DFT results

When the (110) surface of CoPdZn2 (P4/mmm) (4.1 Å film) is calculated with PBEsol+DMFT, the linear specific heat coefficient γ is 47.84 mJ/(mol K²).
When orthorhombic Zn5Mg5Ba2 (No. 47) is calculated with DFT-r2SCAN, the ΔE_hull is 24 meV/atom, the E_coh is 1.81 eV per atom, the DOS at the Fermi level is 0.55 per eV per atom, the bare Sommerfeld coefficient is 15.6 mJ/(mol K²) and the crystal density is 4.16 g/cm3.